| compound | space group | case | method | remark | result | experimental value |
|---|---|---|---|---|---|---|
| MgP₄ | #14 | - | a model fitted to full electron-phonon transport (PBEsol, on bands fitted to HSE06's) | - | optimal orientation-averaged p-type S²σ from a model fitted to full e-ph matrix elements 8.0 μW/(cm K²); maximum n-type power factor (direction-averaged, from a model fitted to full matrix elements) 11 μW/(cm K²) | - |
| GaSi₃C₃N | #6 | neutral carbon vacancy (site 3 of 3), 32-atom cell, from the pure elements | DFT-LDA | doubtful: it includes the strain energy of another functional's geometry | formation energy 4.8 eV | - |
| DyBi2O4I | P4/mmm | Zr on Dy's site, in the growth that favours it most | r2SCAN with HSE06 band edges | - | defect formation energy E^f for a mid-gap Fermi level -0.10 eV | - |
| Mg₂PdIn | #123 | - | r2SCAN meta-GGA | - | average net Bader charge per Mg atom 1.55 e; average net Bader charge per Pd atom -2.03 e; average net Bader charge per In atom -1.06 e | - |
| Sr₂Ni₃PdSb₄ | #115 | - | r2SCAN meta-GGA | - | average volume of strontium atoms by Bader partitioning 18.6 Å^3; average volume of nickel atoms by Bader partitioning 16.4 Å^3; average volume of palladium atoms by Bader partitioning 21.2 Å^3; average volume of antimony atoms by Bader partitioning 26.3 Å^3 | - |
| Ba₂InAlO₅(0001) surface | #194 | Al-terminated, with 3 O beneath and, on the other side, BaO-terminated, with Al beneath | r2SCAN meta-GGA | - | surface energy γ̄ (mean of top and bottom surfaces) 1.14 J m⁻²; occupied surface-state level above the bulk VBM 0.21 eV; tensile surface stress averaged over both faces and all in-plane directions 0.3 N/m | - |
| Al₂Si₂O₇ | #14 | - | r2SCAN meta-GGA | - | formation energy per atom -3.1 eV per atom | Al2Si2O7 (metakaolinite): formation enthalpy = -3341 kJ/mol (298 K) |
| C₈H₁₂O₂ | #14 | - | r2SCAN+rVV10 | - | formation energy per atom -0.2 eV per atom | - |
| HfVI6 | P-31m | - | r2SCAN+U+rVV10 shifted to the HSE06 gap | - | ordinary-ray index of refraction at a wavelength of 589 nm 2.36; n (E ∥ c, λ = 589 nm) 2.77 | - |
| BaV₂O₆ | #162 | - | r2SCAN meta-GGA | - | average electron effective mass 1.70 mₑ | - |
| KTiF₂Br₂ | #123 | - | r2SCAN meta-GGA | - | a 3.942 Å; c-axis lattice parameter 8.851 Å; mass per unit volume 3.439 g cm⁻³; mean distance to the closest neighbouring atom 2.406 Å; nearest-neighbor distance averaged over Br atoms 2.593 Å | - |
| WMo₂Se₂S₄ | #156 | - | r2SCAN+rVV10 and r2SCAN | - | frequency of the strongest Raman-active phonon 248 1/cm; percent area of the most intense Raman band 37; Raman scattering efficiency of the most intense mode 1600 ×10⁻⁹ per cm per sr; combined scattering efficiency of all Raman-active modes 4300 ×10⁻⁹ per cm per sr; ⟨ε_∞⟩ 11.27 | - |
| BaGa2 | Imma | - | r2SCAN meta-GGA | - | Re(ε) at 633 nm 7.5; ε_2 at 633 nm 32 | - |
| β-Ga₂O₃ | #12 | gallium vacancy next to a substitutional indium impurity at the gallium site | HSE06 hybrid DFT | In_Ga–v_Ga(-3) may not be converged; In_Ga–v_Ga can rearrange into a lower defect | (2-/3-) triple acceptor level above the valence band 2.29 eV; (2-/3-) triple acceptor level below the conduction band 1.89 eV | - |
| Hf₃GeB | #63 | - | r2SCAN meta-GGA | - | average imaginary part of the interband relative permittivity (800–2500 nm) 27 | - |
| BaCuSeF | #129 | - | r2SCAN+SOC | - | intrinsic a-axis conductivity normalised by the relaxation time τ at 900 K 0.00031 ×10¹⁸ per Ω m s; ratio of c-axis electrical conductivity to relaxation time at 900 K without doping 5.9e-05 ×10¹⁸ per Ω m s | - |
| PdCrF₆ | #2 | - | HSE06 hybrid DFT | - | maximum absolute site-projected moment within Cr spheres 2.36 μB; maximum absolute site-projected moment within Pd spheres 0.67 μB | - |
| WRhIr | P21/m | - | r2SCAN meta-GGA | - | W 5d orbital occupancy per atom 4.9; barycentre of the filled part of the W 5d band referenced to the Fermi energy -3.10 eV; Rh 4d orbital occupancy per atom 8.2; barycentre of the filled part of the Rh 4d band referenced to the Fermi energy -3.30 eV; Ir 5d orbital occupancy per atom 7.8; barycentre of the filled part of the Ir 5d band referenced to the Fermi energy -3.76 eV | - |
| quadruple perovskite CaCu₃Mn₄O₁₂ | - | at 600 K | r2SCAN+U | - | lattice thermal conductivity κ_pure of isotopically pure material 7.9 W/(m·K); C_V/V 4.10 MJ/(m³ K); mode-heat-capacity-weighted average anharmonic linewidth as a percentage of frequency 2.5; cubic force at classical thermal amplitudes (% of harmonic) 21 | - |
| H₅As₃O₁₀ | #2 | - | r2SCAN+rVV10 | has imaginary modes; without LO-TO splitting | maximum zone-center phonon frequency (no LO-TO splitting) 3485 1/cm | - |
| Ag2HgSeBr2 | Cmc21 | - | r2SCAN+rVV10 | - | silver electric field gradient (V_zz) 7.68 ×10²¹ V/m²; asymmetry parameter of the electric field gradient at Ag 0.35; selenium electric field gradient (V_zz) -23.0 ×10²¹ V/m²; asymmetry parameter of the electric field gradient at Se 0.21; bromine electric field gradient (V_zz) 5.66 ×10²¹ V/m²; asymmetry parameter of the electric field gradient at Br 0.84 | - |
| kesterite-type Ag₂ZnGeS₄ | - | neutral zinc vacancy, Zn-rich | r2SCAN meta-GGA | - | formation energy 3.5 eV | - |
| Rb₃AuSe₂ | #167 | - | r2SCAN+rVV10 | - | hull distance 0.0 meV atom⁻¹; atomisation energy per atom 3.04 eV per atom; mass per unit volume 4.43 g cm⁻³; formation energy with SOC -1.079 eV per atom | - |
| Bi₄Ta₂O₁₁ | #2 | interstitial oxygen, in the growth that favours it most | r2SCAN with HSE06 band edges | further charges may be stable | defect formation energy of the +2 charge state for E_F at the valence band edge 0.70 eV; defect formation energy of the 0 charge state for E_F at the valence band edge 2.77 eV; defect formation energy of the -1 charge state for E_F at the valence band edge 3.49 eV; defect formation energy of the -2 charge state for E_F at the valence band edge 4.58 eV | - |